First-principles data

r2SCAN+rVV10 shifted to the HSE06 gap gives RbInBr2 (Pmmn) an a-axis refractive index at 589 nm of 2.02, a refractive index nb at 589 nm of 2.16 and a n (E ∥ c, λ = 589 nm) of 2.01.
r2SCAN shifted to the HSE06 gap predicts that Cu4NiSi2S7 (P1) has a refractive index for 589 nm light polarised at an angle of 40° to the b-axis of 3.13, a principal refractive index at 589 nm (19° from a) of 3.48 and an index of refraction at 589 nm for light polarized 33° from the c-axis of 3.82.